DFT results

1. KCuBr₂F (space group P2₁/m): r2SCAN+U+rVV10 NN Cu–F separation 1.85 Å, NN Cu–Br separation 2.37 Å, NN K–F separation 2.54 Å
2. Ba4RhIr2O10 (space group Cmc21): r2SCAN average Bader volume of Ba 22.7 Å³, average Bader volume of Rh 11.0 Å³, average Bader volume of Ir 11.5 Å³, average Bader volume of O 12.8 Å³
3. AgIn2SbTe2 (space group I-4m2): r2SCAN+rVV10 largest principal value of the r2SCAN BTE lattice thermal conductivity tensor at 300 K 2.50 W m⁻¹ K⁻¹
4. beryllium lead nitride BePbN₂ (space group I4̄2d): AFQMC cohesive energy (E_coh) 4.167 eV atom⁻¹